DFT results

- tetragonal NaNi₂BiO₄ [P4/nmm]: PBE+U conventional cell volume 240.3 Å³, number of formula units Z 2